First-principles data

We ran HSEsol on the (001) surface of tetragonal AuInTe$_{2}$ (space group #121) (t$_{film}$ = 13.8 Å) and found that its calculated band gap is 1.98 eV.
We ran r2SCAN on rhombohedral La$_{2}$Rh$_{5}$Zn$_{12}$ (space group #166) and found that its calculated band gap is 0.00 eV.
When orthorhombic Cd$_{2}$O$_{4}$Sn (geometry: r2SCAN) is calculated with G0W0@HSE06, the calculated band gap is 2.65 eV.
We ran HSE06 on tetragonal CuInMg$_{2}$S$_{4}$ (space group #121) and found that its calculated band gap is 2.41 eV.
When tetragonal Au$_{2}$BaO$_{4}$ (space group #88) is calculated with r2SCAN, the calculated band gap is 1.84 eV.
When rhombohedral Eu$_{2}$I$_{6}$Pb (space group #166) is calculated with HSE06, the calculated band gap is 2.25 eV.
When cubic CuSi$_{2}$ (space group #225) is calculated with PBEsol, the calculated band gap is 0.00 eV.
When orthorhombic P$_{10}$Sr$_{11}$ (space group #71) is calculated with HSE06, the calculated band gap is 0.80 eV.
We ran HSE06 on Se7O6F30 (space group R-3) and found that its calculated band gap is 3.98 eV.
We ran HSE06 on orthorhombic AgAl$_{4}$CoPt$_{2}$ (space group #65) and found that its calculated band gap is 0.00 eV.
When orthorhombic B$_{4}$MnZr$_{2}$ (space group #71) is calculated with WC, the calculated band gap is 0.00 eV.
We ran PBEsol on orthorhombic AuPdV (space group #47) (uniaxial strain ε = -1% along [001]) and found that its calculated band gap is 0.00 eV.